[DFT-r2SCAN] AlB2-type hafnium diboride: phonon-induced electrical resistivity parallel to the basal plane at 300 K = 4.673 micro-ohm cm, phonon contribution to the c-axis resistivity at 300 K = 5.673 micro-ohm cm, λ = 0.134, electronic mean free path at T = 300 K = 46.22 nm; vs measured: resistivity 8.8 μΩ cm (hexagonal, 298 K), resistivity 8.8 μΩ cm (293 K)
[r2SCAN+rVV10] GdSb2 (Cmce): calculated energy gap = 0.00 eV